| formula | symmetry | system | functional | remark | result |
|---|---|---|---|---|---|
| amorphous As38S62 | - | - | a learned potential | - | density ρ 2.934 g cm⁻³; number density n 36.548 atoms/nm³; MCN 2.380 |
| HfNiPdAl | P-3m1, trigonal | - | r²SCAN | - | nearest-neighbour Ni–Al distance 2.49 angstrom; nearest-neighbour Pd–Al distance 2.52 angstrom; nearest-neighbour Hf–Ni distance 2.59 angstrom |
| Li2Rh | P63/mmc, hexagonal | - | r²SCAN | - | shear modulus 20 GPa; elastic modulus 53 GPa |
| tetragonal LaOF | P4/nmm, tetragonal | Co at the La position (CoLa) | r2SCAN with HSE06 band edges | - | zero-phonon line for electron capture in charge state 0 3.38 eV; reorganisation energy λ for electron capture by a centre of charge 0 1.10 eV; mean phonon energy ħω for electron capture at q = 0 62 meV; lower limit on the Huang–Rhys factor for electron capture by a center of charge 0 17.7; PL band maximum ħω_max for radiative capture of a CBM electron in charge state 0 2.28 eV |
| Mo2RuNi | P4/mmm | - | r²SCAN | - | length of lattice vector a 3.790 angstrom; c lattice constant 3.818 angstrom; density ρ 10.65 g cm⁻³; avg. NN distance r_NN 2.680 angstrom; shortest interatomic distance involving Ru 2.680 angstrom |
| CaLaRu2Si4 | Pm | - | r²SCAN | - | real part of the dielectric function at 633 nm 4.6; imaginary dielectric function ε_2(633 nm) 14 |
| Ca2Ni3CuSi2 | P3m1, trigonal | - | r²SCAN | metallic, and in good metals electrons carry most of the heat | B/G 1.93; longitudinal speed of sound 5.63 km s⁻¹; shear wave velocity 3.12 km s⁻¹; average speed of sound 3.48 km s⁻¹; Debye temp. 403 K; minimum phonon thermal conductivity 1.0 W m-1 K-1 |
| GaAl5O9 | P-3, trigonal | interstitial Cl (Cl_i) | r2SCAN, against HSE06's band edges | - | donor ionization energy 3.59 eV; acceptor charge transition level referenced to the VBM 3.57 eV; deepest defect transition level, from the nearer of the VBM and CBM 3.57 eV |
| CaPdPtGe2 | P4/nmm | - | r²SCAN | - | absorption cross section per particle volume (C_abs/V) for a small sphere immersed in water, 400 to 700 nm 32 μm²/μm³; absorption cross section per particle volume (C_abs/V) for a small sphere immersed in water, 700 to 1350 nm 4.2 μm²/μm³ |
| CuNbO3 | P21/c | Mg on Cu's site | r2SCAN with HSE06 band edges | further charges may be stable | E_c − ε(+/0) 0.01 eV |
| CaPuO4 | R-3m, rhombohedral | (11-20) face, 7.7 Å thick film | r²SCAN | doubtful: it includes the strain energy of another functional's geometry | surface formation energy 0.78 J m⁻² |
| Ti4Si3Ge | Cmmm | - | vdW-DF3-opt1 | - | formation energy -0.54 eV atom⁻¹ |